1. Mo-Co compound MoCo2 in Fd-3m: PBEsol volume of the conventional unit cell 280.3 Å³, number of atoms in the cell 24
2. Y-Mg-Rh-Ir compound Y3Mg3RhIr2 in P-62m: r2SCAN cell volume 184.1 Å³, number of atoms in the cell 9
3. La5Al3Ge3O18 in P-1: HSE06 volume of the unit cell 649.0 Å³, number of atoms in the cell 58
4. Au-Al compound Au7Al5 in C2/m: r2SCAN unit-cell volume (Z = 2) 402.7 Å³
5. La2NiS4 (lanthanum nickel sulfide) in I4/mmm: PBE cell volume V 324.9 Å³, number of formula units Z 2
6. YNiSi2 (yttrium nickel silicide) in R-3m: PBEsol volume of the conventional unit cell (hexagonal axes) 193.1 Å³, number of formula units Z 3
7. Ni-Bi compound NiBi in Cmcm: r2SCAN cell volume (8 atoms) 149.5 Å³
8. CsAgF2 (cesium silver fluoride) in R-3m: PBEsol+U volume of the unit cell (hexagonal axes, 12 atoms) 227.7 Å³
9. MgFeF4 (magnesium iron fluoride) in Cmmm: r²SCAN+U unit-cell volume 139.0 Å³, number of formula units Z 2, volume per atom 11.58 Å³
10. Eu-Ag compound EuAg in Pnma: PBE cell volume V (8 atoms) 234.1 Å³
11. zircon-type YVO4: mBEEF cell volume 322.4 Å³, number of atoms in the cell 24, volume per atom 13.43 Å³
12. Ta3Nb2IrB2 in Amm2: r2SCAN cell volume V (Z = 2) 227.7 Å³
13. CsHgTlCl6 (cesium mercury thallium chloride) in P312: PBEsol volume of the conventional unit cell (Z = 1) 308.8 Å³
14. Sc2Ir2B in Amm2: r2SCAN cell volume V 289.8 Å³, number of formula units Z 4
15. RbCsAg3AuP2 in Cm: PBEsol cell volume V (16 atoms) 500.5 Å³
16. FrAu3SeS in Cm: r2SCAN unit cell volume (12 atoms) 379.1 Å³, volume per atom 31.59 Å³